DFT results

CrRh7 in No. 225, neutral interstitial O, 32-atom cell, Rh-rich
functional: optPBE-vdW
remark: doubtful: it includes the strain energy of another functional's geometry
energy of formation: 0.98 eV

Sc4As3Te in No. 65
functional: r2SCAN
Sc 3d partial density of states at the Fermi level per eV per Sc atom: 0.45
As 4s partial density of states at the Fermi level per eV per As atom: 0.002
As 4p partial density of states at the Fermi level per eV per As atom: 0.053
Te 5s partial density of states at the Fermi level per eV per Te atom: 0.002
Te 5p partial density of states at the Fermi level per eV per Te atom: 0.058

HfPd5In4 in No. 123
functional: r2SCAN
ρλ along the worst axis: 27.0 ×10⁻¹⁶ Ω m²

Mn6CN2 in P-31m, at 10 GPa
functional: PET-OMat-S (machine-learned potential)
volume per atom: 9.2 Å^3/atom

β-KBiP2Se6
functional: r²SCAN+rVV10
elastic stiffness constant C44: 17.4 GPa
elastic stiffness constant C55: 13.0 GPa
elastic stiffness constant C66: 10.7 GPa
elastic stiffness constant C15: 1.1 GPa
elastic stiffness constant C25: 0.5 GPa
elastic stiffness constant C35: 2.7 GPa

Ca3RhO6 in No. 148
functional: r2SCAN
u_rms of Ca along c at 298 K: 0.087 Å
Ca RMS displacement ⊥ c at 298 K: 0.078 Å
u_rms of Rh along c at 298 K: 0.066 Å
Rh RMS displacement ⊥ c at 298 K: 0.061 Å
u_rms of O along c at 298 K: 0.090 Å
O RMS displacement ⊥ c at 298 K: 0.084 Å

Lu15ScO24 in C2
functional: r2SCAN
phonon cut-off frequency ν_max: 632 1/cm
highest zone-center longitudinal optical phonon frequency: 630 1/cm
mean vibrational frequency: 316 1/cm
ΘD from the first moment of the phonon DOS: 607 K
largest frequency gap in the phonon band structure: 47 1/cm
E_ZPE: 58.8 meV per atom

Pd2Zn13 in No. 12
functional: r2SCAN
Im ε_inter at ħω = 0.5 eV: 107
Im ε_inter at ħω = 0.75 eV: 68
Im ε_inter at ħω = 1 eV: 48
Im ε_inter at ħω = 1.25 eV: 39
Im ε_inter at ħω = 1.5 eV: 35
Im ε_inter at ħω = 2 eV: 23

CuSnBi in No. 216
functional: optB88-vdW
lowest zone-center optical phonon frequency (negative if imaginary): 73.66 1/cm

NaTaTe2 in No. 194
functional: r2SCAN
B0: 52 GPa

KSeH in No. 11
functional: r²SCAN+rVV10 shifted to the HSE06 gap
threshold energy for direct absorption of 1 per micrometer: 3.83 eV
theoretical onset–gap separation (E_onset − E_gap): 0.03 eV
threshold energy for direct absorption of 10 per micrometer: 4.79 eV
absorption coefficient at 589 nm from direct transitions: 0.00 per μm
ideal solar cell efficiency for a 0.5 μm thick absorber with direct absorption only: 0.2 %

rhombohedral ErOF, conduction electrons
functional: HSE06
absolute Seebeck coefficient S(T = 900 K) at doping level N = 1e+18 cm⁻³: -759 uV/K
absolute Seebeck coefficient S(T = 900 K) at doping level N = 1e+19 cm⁻³: -560 uV/K
absolute Seebeck coefficient S(T = 900 K) at doping level N = 1e+20 cm⁻³: -362 uV/K
absolute Seebeck coefficient S(T = 900 K) at doping level N = 1e+21 cm⁻³: -166 uV/K

K4TcO5 in No. 79
functional: r2SCAN
magnetic moment: 0.10 Bohr magnetons per atom

TiGa3 in No. 139
functional: r2SCAN
B0: 112 GPa

BaAg2SnTeS3 in P1
functional: r2SCAN
remark: signs depend on the cell's orientation
nonlinear optical coefficient d22: -26.7 pm/V
nonlinear optical coefficient d32: 18.6 pm/V
nonlinear optical coefficient d23: 16.7 pm/V
nonlinear optical coefficient d12: 13.5 pm/V
nonlinear optical coefficient d13: 7.41 pm/V
nonlinear optical coefficient d31: -6.95 pm/V

Ba2MgSbAs in No. 36
functional: r²SCAN+rVV10 shifted to the HSE06 gap
theoretical onset–gap separation (E_onset − E_gap): 0.34 eV
threshold energy for direct absorption of 10 per micrometer: 2.21 eV
absorption coefficient at 589 nm from direct transitions: 4.9 per μm
ideal solar cell efficiency for a 0.5 μm thick absorber with direct absorption only: 20.9 %

Mg2Ge2As3P(30-1) in No. 5, Mg2Ge2As3P-terminated, with Mg2Ge2As3P beneath, from the bulk band edges
functional: HSE06
surface ionization potential (IP): 5.53 eV

RbMgNpBr6 in No. 163
functional: r²SCAN+U
on-site magnetic moment m_Np: 3.78 μB

Mg2Al2Se4S in No. 164, at 300 K
functional: r²SCAN+rVV10
median heat-carrier MFP: 23 nm
median phonon group velocity (heat-carrying modes): 2.4 km/s
median τ of heat-carrying phonons: 9.4 ps

Sc2MnGa3 in No. 69
functional: r2SCAN
ρλ along the worst axis: 44.5 ×10⁻¹⁶ Ω m²

Zr2FeCo in No. 123
functional: rMS-RPBEl
magnetic moment: 0.31 Bohr magnetons per atom

TlV3O8 in No. 11, at 300 K
functional: r2SCAN
size of cubic forces relative to harmonic forces in per cent for classical thermal motion: 15
percentage share of four-phonon interactions in the scattering of heat-conducting phonons: 13
tunnelling contribution as a percentage of thermal conductivity: 29

TlAlF4 in No. 15
functional: r2SCAN
modulus of rigidity: 30.3 GPa
Young's modulus of elasticity: 75.9 GPa
Poisson's ratio: 0.25
ρ_calc: 6.25 g/cc
bulk modulus −V(∂P/∂V): 51.1 GPa
elastic anisotropy (universal index): 1.1
lab value: TlAlF4 (tetragonal, P4/mmm): density = 6.09 g/cm³

InAlP (93.75% In)/InAsP (56.25% P) heterostructure (substrate: InP(001))
functional: HSE06 + SOC
conduction band offset ΔEc (positive if lower in In0.9375Al0.0625P): -0.284 eV
valence band offset ΔEv (positive if lower in InAs0.4375P0.5625): -0.303 eV
theoretical Eg(In0.9375Al0.0625P): 1.483 eV
theoretical Eg(InAs0.4375P0.5625): 0.896 eV